First-principles data

Crystal	Symmetry	Theory	Remark	Result
hafnium tin nitride Hf2SnN4	No. 227	r2SCAN+rVV10	-	total magnetic moment per formula unit 0.00 μB
cobalt manganese oxide Co2Mn3O8	No. 160	r2SCAN+U	-	total magnetic moment per formula unit 3.00 μB
Sc2Os3Al	P63/mmc	r2SCAN	-	net moment 0.00 μB/formula unit
Ca2PCl	No. 227	HSE06	-	total magnetic moment 0.00 μB/formula unit
Y2Hf3 intermetallic	No. 57	r2SCAN	the magnetic order is undecided	magnetic moment 0.16 μB/formula unit
Co5Ir intermetallic	No. 160	r2SCAN	-	total magnetization per formula unit 0.00 Bohr magnetons
lithium lutetium sulfide LiLuS2	No. 166	r2SCAN	-	total magnetic moment 0.00 μB per formula unit
rubidium hafnium phosphide Rb2HfP2	No. 72	r2SCAN	-	net moment 0.00 μB/formula unit
calcium cobalt nickel oxide Ca2CoNiO2	No. 121	TM	another spin order may be lower	net magnetic moment 1.05 μB per formula unit
actinium indium germanide AcInGe	No. 156	r2SCAN	-	net magnetic moment 0.00 μB/formula unit
Zr3Fe8In intermetallic	No. 115	r2SCAN	-	magnetic moment 15.2 μB per formula unit
VFe2Be intermetallic	No. 225	LDA	-	magnetic moment 0.64 μB/formula unit
actinium niobium carbide AcNb4C4	No. 87	r2SCAN	-	magnetic moment per formula unit 0.00 μB
zinc aluminum oxide ZnAl3O5	No. 2	r2SCAN	-	total magnetic moment 0.00 μB per formula unit
cobalt iron selenide CoFe2Se4	No. 12	vdW-DF2	other calculations of this phase find no net moment	net magnetic moment 3.80 μB per formula unit
UPt6Sn intermetallic	No. 123	r2SCAN	-	magnetic moment 1.94 μB per formula unit
LiIrF6	R-3	r2SCAN	other calculations of this phase find no net moment	total spin moment per formula unit 2.0 μB
UGe3S6	No. 11	r2SCAN+rVV10	-	total magnetization per formula unit 2.0 Bohr magnetons
scandium gallium oxide ScGa3O6	No. 148	r2SCAN	-	net moment 0.00 μB/formula unit
osmium aluminum silicide Os4AlSi3	No. 229	r2SCAN	-	total magnetic moment 0.00 μB/formula unit
thallium indium selenide TlInSe2	No. 15	r2SCAN+rVV10	-	magnetic moment per formula unit 0.00 μB
tantalum molybdenum oxide Ta2MoO6	No. 12	HSEsol	other calculations of this phase find no net moment	total magnetization per formula unit 4.00 Bohr magnetons
nickel vanadium oxide NiV2O6	No. 162	PBE	-	total spin moment 0.00 μB/formula unit
Li6Pr3Bi3Te4O24	No. 214	r2SCAN	4f moments left out	net magnetic moment 0.00 μB/formula unit
CrO	P4/mmm	r2SCAN	the magnetic order is undecided	total magnetization per formula unit 0.00 Bohr magnetons
CsCl-type SmRh	-	PBEsol	other calculations of this phase find no net moment	net moment per formula unit 5.43 μB
Re3Be2Al intermetallic	No. 123	r2SCAN	-	magnetic moment 0.00 μB/formula unit
Cd2SeS	Pna21	HSE06	-	magnetic moment 0.00 μB per formula unit
Hf3Co2Ni intermetallic	No. 65	r2SCAN	-	magnetic moment 0.57 μB/formula unit
Mn3Ga2Al2 intermetallic	No. 139	r2SCAN	-	total spin moment 3.42 μB/formula unit
gadolinium nickel arsenide GdNiAs	No. 194	PBEsol+SOC	-	magnetic moment per formula unit 7.04 μB
terbium platinum carbide TbPtC2	No. 38	r2SCAN	another spin order may be lower	magnetic moment 5.91 μB per formula unit